DFT results

MnNbMoO6 (space group P42nm) was studied in r²SCAN+U, where its 11 component of the elastic stiffness tensor in Voigt notation equals 238 GPa, its 12 component of the elastic stiffness tensor in Voigt notation equals 145 GPa, its 13 component of the elastic stiffness tensor in Voigt notation equals 134 GPa, its 33 component of the elastic stiffness tensor in Voigt notation equals 298 GPa, its 44 component of the elastic stiffness tensor in Voigt notation equals 65.2 GPa and its 66 component of the elastic stiffness tensor in Voigt notation equals 171 GPa.
Within r2SCAN meta-GGA, Mg4ScS5 (space group I4/mmm) is found to have a 11 component of the elastic stiffness tensor in Voigt notation of 166 GPa, a 12 component of the elastic stiffness tensor in Voigt notation of 50.3 GPa, a 13 component of the elastic stiffness tensor in Voigt notation of 41.3 GPa, a 33 component of the elastic stiffness tensor in Voigt notation of 158 GPa, a 44 component of the elastic stiffness tensor in Voigt notation of 46.2 GPa and a 66 component of the elastic stiffness tensor in Voigt notation of 68.3 GPa.
Within r2SCAN meta-GGA, Mg8Rh (space group I4/mmm) is found to have a 11 component of the elastic stiffness tensor in Voigt notation of 58.3 GPa, a 12 component of the elastic stiffness tensor in Voigt notation of 35.7 GPa, a 13 component of the elastic stiffness tensor in Voigt notation of 46.1 GPa, a 33 component of the elastic stiffness tensor in Voigt notation of 60.9 GPa, a 44 component of the elastic stiffness tensor in Voigt notation of 58.3 GPa and a 66 component of the elastic stiffness tensor in Voigt notation of 52.0 GPa.
Within r²SCAN+U, MnP2O7 (space group P-1) is found to have a 45 component of the elastic stiffness tensor in Voigt notation of -25.6 GPa, a 46 component of the elastic stiffness tensor in Voigt notation of -12.7 GPa and a 56 component of the elastic stiffness tensor in Voigt notation of 16.7 GPa.
Na3BeAlSi2O8 (space group P21212) was studied in r2SCAN meta-GGA, where its 44 component of the elastic stiffness tensor in Voigt notation equals 51.2 GPa, its 55 component of the elastic stiffness tensor in Voigt notation equals 70.2 GPa and its 66 component of the elastic stiffness tensor in Voigt notation equals 71.6 GPa.
Within r²SCAN+rVV10, C6H16Cl2N2O3 (space group P21) is found to have a 11 component of the elastic stiffness tensor in Voigt notation of 25.8 GPa, a 12 component of the elastic stiffness tensor in Voigt notation of 19.9 GPa, a 13 component of the elastic stiffness tensor in Voigt notation of 14.4 GPa, a 22 component of the elastic stiffness tensor in Voigt notation of 38.0 GPa, a 23 component of the elastic stiffness tensor in Voigt notation of 20.0 GPa and a 33 component of the elastic stiffness tensor in Voigt notation of 21.5 GPa.
Within r2SCAN meta-GGA, Sc4Ga2O (space group I4/mmm) is found to have a 11 component of the elastic stiffness tensor in Voigt notation of 204 GPa, a 12 component of the elastic stiffness tensor in Voigt notation of 52.5 GPa, a 13 component of the elastic stiffness tensor in Voigt notation of 43.1 GPa, a 33 component of the elastic stiffness tensor in Voigt notation of 166 GPa, a 44 component of the elastic stiffness tensor in Voigt notation of 44.2 GPa and a 66 component of the elastic stiffness tensor in Voigt notation of 77.5 GPa.
Ba2SrCa3Te6 (space group C2/m) was studied in r²SCAN+rVV10, where its 11 component of the elastic stiffness tensor in Voigt notation equals 83.2 GPa, its 12 component of the elastic stiffness tensor in Voigt notation equals 13.7 GPa, its 13 component of the elastic stiffness tensor in Voigt notation equals 15.5 GPa, its 22 component of the elastic stiffness tensor in Voigt notation equals 64.8 GPa, its 23 component of the elastic stiffness tensor in Voigt notation equals 32.7 GPa and its 33 component of the elastic stiffness tensor in Voigt notation equals 64.2 GPa.